Calculations on CaPt(PO₄)₂ (P3̄) with DFT-r2SCAN yield a unit-cell volume of 138.5 Å³, a number of atoms in the cell of 12 and a volume per atom of 11.54 Å³.